Simulation summary

We ran r²SCAN on the silver magnesium fluoride AgMgF4 in P21/c, no. 14 and found that its mean Bader charge (Ag) is 1.30 e, its mean Bader charge (Mg) is 1.80 e and its mean Bader charge (F) is -0.78 e.